Calculated properties

orthorhombic SrLaAgSi3 in Fmmm, No. 69
functional: r²SCAN
electrons per atom (filled shells, Si 3p): 3.2
band centre from the Fermi level (filled shells, Si 3p): -2.98 eV

Ca3PdSn5 in P-62m
functional: r²SCAN
electrons per atom (filled shells, Pd 4d): 9.4
band centre from the Fermi level (filled shells, Pd 4d): -3.31 eV
electrons per atom (filled shells, Sn 5s): 1.6
band centre from the Fermi level (filled shells, Sn 5s): -7.35 eV
electrons per atom (filled shells, Sn 5p): 3.1
band centre from the Fermi level (filled shells, Sn 5p): -2.76 eV